| Crystal | Symmetry | Functional | Remark | Net magnetic moment [μB/formula unit] |
|---|---|---|---|---|
| RaTe3O9 | P2_1/m | DFT-HSE06 | - | 0.00 |
| Ru2Ba3O8 | R-3m | DFT-r2SCAN | another spin order may be lower | 2.00 |
| ZnZrMgSc | F-43m | DFT-r2SCAN | - | 0.00 |
| copper metagermanate (CuGeO3) | R-3 | r²SCAN+U | - | 0.00 |
| MnVAs | P4/nmm | DFT-r2SCAN | - | 0.00 |
| AuNa2 | Pnma | DFT-r2SCAN | - | 0.00 |
| Au3RuCa2O6 | C2/m | DFT-PBEsol | another spin order may be lower | 2.19 |
| CeRhAs | P63mc | DFT-r2SCAN | - | 0.00 |
| PtNiCo4Fe6 | C2/m | DFT-r2SCAN | doubtful: it relaxed to a cell whose proportions differ from the given one's by over 8%; another spin order may be lower | 26.70 |
| Zr8O | P-3m1 | DFT-r2SCAN | - | 0.00 |
| CoFe2Mn | I4/mmm | DFT-r2SCAN | - | 2.77 |
| FeLi4As2 | Pma2 | DFT-HSE06 | - | 0.00 |
| GeSe2 | I-42d | DFT-r2SCAN | - | 0.00 |
| CrCaSrF7 | Pnma | r²SCAN+U | - | 3.0 |
| Hf2Mn3Al | P63/mmc | DFT-r2SCAN | - | 0.00 |
| Pt2Co | Immm | DFT (LDA) | - | 2.51 |